DFT results

TiIrPt2 (P4/mmm); r²SCAN; absorption of a small sphere in water (400 to 700 nm) 5.9 μm²/μm³; absorption of a small sphere in water (700 to 1350 nm) 2.7 μm²/μm³
tetragonal Al2BaTe4 (P4/nbm); r2SCAN with spin–orbit coupling; undoped conductivity over relaxation time (900 K) 0.00011 ×10¹⁸ per Ω m s
LaPdPtZn (R3m); r²SCAN; width of hyperbolic range 0.00 eV; mean interband ε2 from 800 to 2500 nm 41
monoclinic CoCa5O6 (C2/m); r2SCAN+U; isochoric specific heat at 298 K 0.706 J/(g K)
monoclinic CoCaTeO6 (C2); r2SCAN+U and HSE06; electronic permittivity 4.34; ionic permittivity 6.18; refractive index 2.08; birefringence 0.450; reflectance below the gap 0.123; electronic polarisability 13.8 Å³ per formula unit
cubic InPdIrMg (F-43m); r²SCAN; reflectance (450 nm) 49 %; reflectance (550 nm) 57 %; reflectance (633 nm) 58 %; reflectance (650 nm) 59 %
orthorhombic CaVO3 (Pnma), (100) surface, ending in 2 O over Ca; r²SCAN; moment within spheres of topmost atoms (V) 0.36 μB
monoclinic KV2P3O12 (Cc); HSE; sizes of the largest moments within atomic spheres (V) 0.80 μB
Ge4SiS6 (Cc); r2SCAN+rVV10; mean Bader charge (Ge) 0.88 e; mean Bader charge (Si) 2.68 e; mean Bader charge (S) -1.04 e
B2 MnV; r²SCAN; mean phonon frequency (V) 237 cm-1; mean phonon frequency (Mn) 205 cm-1
rhombohedral Al4Ga3 (R-3m); r²SCAN; lowest plasma frequency of any direction 8.76 eV; highest plasma frequency of any direction 9.69 eV; plasma frequency along a 9.69 eV; plasma frequency along b 9.69 eV; plasma frequency along c 8.76 eV; root-mean-square Fermi velocity 12.37 10⁵ m/s
tetragonal Pd9Y2Ca (P4/mmm); r²SCAN; absorption of a small sphere in water (400 to 700 nm) 11 μm²/μm³; absorption of a small sphere in water (700 to 1350 nm) 6.7 μm²/μm³
Pd5Pt4In4 (I4/m); r²SCAN; unscreened plasma energy of free electrons 4.78 eV; least unscreened plasma energy over polarisations 4.17 eV; plasmonic quality −ε1/ε2 at 633 nm 0.45; sunlight absorbed by an opaque piece 36 %; daylight through a 10 nm film 29 %; width of hyperbolic range 0.00 eV
trigonal Ti3PtBa4O12 (P3m1); r²SCAN; mean Bader basin volume (Ba) 21.3 Å³; mean Bader basin volume (Pt) 12.0 Å³; mean Bader basin volume (Ti) 6.9 Å³; mean Bader basin volume (O) 12.4 Å³
orthorhombic PtCaOF2 (Pmm2); r²SCAN; energy of formation -2.67 eV per atom
monoclinic PuTlBr5 (C2/c); r2SCAN+rVV10; energy above hull 63 meV/atom; cohesive energy 3.29 eV/atom; density 5.90 g/cm³; formation energy with spin-orbit coupling -1.354 eV/atom
tetragonal CrBaO4 (I41/a); HSE; calculated band gap 4.07 eV [lab value: CrBaO4 (Pnma): band gap = 2.63 eV]
alpha-quartz-type GaAsO4 (P3121), Ga_i center; r2SCAN with HSE06 band edges (remark: further charges may be stable); unpaired electrons (charge +3) 0.00; unpaired electrons (charge +2) 1; unpaired electrons (charge +1) 0.00
hexagonal CdCaNH (P63mc); PBEsol+D3(BJ)-ATM; lowest optical phonon at the zone centre (negative if imaginary) 51.40 cm⁻¹; mean electronic relative permittivity 6.797; long-wavelength refractive index (mean over directions) 2.607
Pb5ZrTi4O15 (Cmm2); r²SCAN (remark: signs depend on the cell's orientation); second-harmonic coefficient (d31) -16.2 pm/V; second-harmonic coefficient (d32) -16.0 pm/V; second-harmonic coefficient (d33) 1.48 pm/V
AgGaOS (P21/c); r²SCAN; largest Pockels coefficient 0.00 pm/V; largest n3r 0.00 pm/V; largest n3r over the permittivity along the field 0.00 pm/V
L11 AgSbTe2; HSE06 with spin–orbit coupling; undoped Seebeck coefficient (a, 300 K) 31 μV/K; undoped Seebeck coefficient (a, 600 K) 37 μV/K; undoped Seebeck coefficient (a, 900 K) 29 μV/K; undoped Seebeck coefficient (c, 300 K) 13 μV/K; undoped Seebeck coefficient (c, 600 K) 9 μV/K; undoped Seebeck coefficient (c, 900 K) -2 μV/K
tetragonal Cr2Y2O7 (I41/a); r2SCAN+U; electron mass (in the ab plane) 3.0 m_e; electron mass (along c) 5.2 m_e
monoclinic ZnCs2Ge3S8 (P21/c); vdW-DF3-opt2 (remark: it relaxed far from the starting structure); energy of formation -0.77 eV per atom